Calculated properties

HSE06 run on ScAl3N4 (Cm) finished: unit-cell volume = 181.0 Å³, number of formula units Z = 2
HSE06 run on In2Ga3P2As3 (Imm2) finished: unit-cell volume = 479.6 Å³, number of atoms in the cell = 20, volume per atom = 23.98 Å³
r2SCAN run on hexagonal cadmium zinc sulfide (Cd2ZnS3) (No. 186) finished: unit-cell volume = 280.7 Å³, number of formula units Z = 2
MACE-MPA-0 (machine-learned potential) run on monoclinic lithium cobalt aluminum oxide (LiCo2AlO4) (No. 12) finished: unit-cell volume = 143.8 Å³, number of formula units Z = 2
GFN1-xTB (tight binding) run on orthorhombic C4 Si3 Sn1 (No. 25) finished: unit-cell volume = 93.55 Å³, number of formula units Z = 1
PBEsol run on tetragonal C1 Hf1 N1 Zr1 (No. 123) finished: unit-cell volume (Z = 1) = 48.18 Å³
r2SCAN run on trigonal cadmium mercury zinc sulfide (Cd4HgZnS6) (No. 156) finished: unit-cell volume (12 atoms) = 294.2 Å³
r2SCAN run on WInO4 (C2/m) finished: unit-cell volume = 288.5 Å³, number of formula units Z = 4